TiRuIr2O8 (space group Imm2) by HSE => V/N 10.4 Å^3/atom